PET-OMAD-S (machine-learned potential) gives ZnAl2Se4 (zinc aluminum selenide) (No. 5) a unit cell volume (14 atoms) of 329.4 Å³.
EAM (force field) predicts that CoNiCu (No. 44) has a unit cell volume of 67.55 Å³ and a number of formula units Z of 2.
r²SCAN gives LiWO2(PO4) (P1) a unit cell volume (9 atoms) of 96.66 Å³ and a volume per atom of 10.74 Å³.
r²SCAN+rVV10 gives Ge3Se4 (No. 19) a unit cell volume of 724.6 Å³, a number of formula units Z of 4 and a volume per atom of 25.88 Å³.
r²SCAN+D3(BJ) predicts that ZrSn2S6 (No. 148) has a unit cell volume (hexagonal axes, 27 atoms) of 627.5 Å³.
optB88-vdW predicts that HfMo5 (No. 123) has a unit cell volume of 99.21 Å³ and a number of atoms in the cell of 6.
HSE06 predicts that Li2CoSnO4 (P2/m) has a unit cell volume (8 atoms) of 79.12 Å³ and a volume per atom of 9.890 Å³.
r²SCAN predicts that LaEu2NbO6 (No. 14) has a unit cell volume of 295.6 Å³ and a number of atoms in the cell of 20.
PBE predicts that NaS (disodium disulfide) (No. 216) has a unit cell volume (8 atoms) of 255.2 Å³ and a volume per atom of 31.91 Å³.
rVV10 predicts that Xe (xenon) (No. 194) has a unit cell volume (2 atoms) of 108.4 Å³.
rev-vdW-DF2 predicts that TiNb3S8 (No. 164) has a unit cell volume (12 atoms) of 227.0 Å³.
PBEsol predicts that ordered Zr0.5Ti0.5Ni2 (No. 65) has a unit cell volume of 155.6 Å³ and a number of atoms in the cell of 12.
r²SCAN predicts that ordered In0.6Al0.4P0.4As0.6 (No. 160) has a unit cell volume (hexagonal axes, 30 atoms) of 752.4 Å³ and a volume per atom of 25.08 Å³.
PBEsol gives Ca3As2 (tricalcium diarsenide) (No. 164) a unit cell volume (Z = 1) of 135.2 Å³.
r²SCAN gives TlCuBr2F (No. 123) a unit cell volume of 110.7 Å³ and a number of formula units Z of 1.
r²SCAN predicts that MnCu3N (No. 221) has a unit cell volume of 59.67 Å³ and a number of formula units Z of 1.